Calculated properties

We ran DFT-r2SCAN on Sc6SnGeO4 in C2/m and found that its volume of the unit cell is 341.5 Å³, its number of formula units Z is 2 and its volume per atom is 14.23 Å³.
When the hafnium tin selenide HfSnSe4 in Cmmm, no. 65 is calculated with DFT-PBEsol, the volume of the unit cell (12 atoms) is 315.2 Å³.
We ran DFT-r2SCAN on YLiSeS in P212121, no. 19 and found that its volume of the unit cell is 362.7 Å³ and its number of atoms in the cell is 16.
When the Rb-K-Zn-Bi compound RbKZn2Bi2 in P-3m1, no. 164 is calculated with PET-OMat-S (machine-learned potential), the volume of the unit cell is 220.2 Å³ and the number of formula units Z is 1.
When Al5N4P in I-4m2, no. 119 is calculated with PET-OMat-S (machine-learned potential), the volume of the unit cell (Z = 2) is 244.4 Å³.
We ran DFT-r2SCAN on LaGeBi2 in P4/mmm, no. 123 and found that its volume of the unit cell is 113.4 Å³ and its number of atoms in the cell is 4.
We ran r²SCAN+rVV10 on KPu2Br8 in P-1 and found that its volume of the unit cell (11 atoms) is 383.8 Å³.
We ran DFT-PBEsol on the rubidium oxide RbO in Immm, no. 71 and found that its volume of the unit cell is 173.5 Å³ and its number of atoms in the cell is 8.
We ran DFT-PBE on ordered Hf0.5Zr0.5O2 in Pban, no. 50 and found that its volume of the unit cell (12 atoms) is 137.3 Å³.
We ran DFT-r2SCAN on Ni2O5P in I41/amd, no. 141 and found that its volume of the unit cell is 329.3 Å³, its number of formula units Z is 4 and its volume per atom is 10.29 Å³.
We ran DFT-r2SCAN on perovskite TiMnO3 and found that its volume of the unit cell is 204.4 Å³ and its number of formula units Z is 4.
We ran PBE+U on Na2WO4 in Fd-3m and found that its volume of the unit cell is 791.8 Å³, its number of atoms in the cell is 56 and its volume per atom is 14.14 Å³.
We ran DFT-r2SCAN on the rubidium rhodium oxide Rb4RhO4 in I4/m, no. 87 and found that its volume of the unit cell is 424.6 Å³, its number of formula units Z is 2 and its volume per atom is 23.59 Å³.
We ran DFT-PBE on the ruthenium cobalt palladium silicide Ru2CoPdSi8 in R-3m, no. 166 and found that its volume of the unit cell (hexagonal axes) is 534.0 Å³, its number of atoms in the cell is 36 and its volume per atom is 14.83 Å³.
We ran DFT (LDA) on Sn5GeSi3C in Cm, no. 8 and found that its volume of the unit cell (20 atoms) is 487.4 Å³ and its volume per atom is 24.37 Å³.
When the strontium zirconium oxide SrZrO3 in Imma, no. 74 is calculated with DFT-PBEsol, the volume of the unit cell (Z = 4) is 275.1 Å³.
When Al2Ga4BP7 in R3m, no. 160 is calculated with DFT-PBEsol, the volume of the unit cell (hexagonal axes, Z = 3) is 797.6 Å³ and the volume per atom is 18.99 Å³.
We ran r²SCAN+rVV10 on Mn2Au3Sb3 in R3m and found that its volume of the unit cell (hexagonal axes, Z = 3) is 554.2 Å³.
When the copper silver indium sulfide CuAgIn2S4 in Ama2, no. 40 is calculated with DFT-PBEsol, the volume of the unit cell (Z = 4) is 714.9 Å³.
When the strontium copper tungsten oxide Sr8CuW3O18 in P-1, no. 2 is calculated with r²SCAN+U, the volume of the unit cell is 854.4 Å³, the number of formula units Z is 2 and the volume per atom is 14.24 Å³.
When the zinc selenide ZnSe in P42/mnm, no. 136 is calculated with DFT-r2SCAN, the volume of the unit cell (8 atoms) is 191.3 Å³ and the volume per atom is 23.91 Å³.
We ran DFT-r2SCAN on ZrPtNiZn in Imm2 and found that its volume of the unit cell (8 atoms) is 122.6 Å³ and its volume per atom is 15.33 Å³.
We ran WC on the Hf-Nb-Pd-In compound Hf2Nb2PdIn in Pm, no. 6 and found that its volume of the unit cell is 111.9 Å³ and its number of formula units Z is 1.
We ran DFT-PBEsol on GeO2 in P1, no. 1 and found that its volume of the unit cell (12 atoms) is 234.5 Å³ and its volume per atom is 19.54 Å³.
We ran r²SCAN+rVV10 on CuNb7S16 in P2/c and found that its volume of the unit cell is 927.4 Å³, its number of formula units Z is 2 and its volume per atom is 19.32 Å³.
When the tin magnesium oxide Sn2MgO3 in Cmme, no. 67 is calculated with DFT (LDA), the volume of the unit cell (Z = 4) is 406.9 Å³.
When the calcium cobalt silicide Ca2Co2Si in Immm, no. 71 is calculated with DFT-r2SCAN, the volume of the unit cell is 186.4 Å³ and the number of formula units Z is 2.
When Mg6Ag5 in Immm is calculated with DFT-r2SCAN, the volume of the unit cell (Z = 2) is 422.8 Å³.
When RhPdNi2Si2 in P4mm is calculated with BEEF-vdW, the volume of the unit cell is 76.28 Å³ and the number of formula units Z is 1.
We ran PET-OMat-S (machine-learned potential) on NbWIr6 in P-3m1 and found that its volume of the unit cell (Z = 2) is 239.0 Å³ and its volume per atom is 14.94 Å³.
When the hafnium niobium titanium nitride HfNb2TiN2 in Pm, no. 6 is calculated with DFT-HSE06, the volume of the unit cell (6 atoms) is 80.43 Å³.
When the zirconium vanadium nitride Zr2VN3 in Immm, no. 71 is calculated with DFT-PBEsol, the volume of the unit cell (12 atoms) is 130.4 Å³.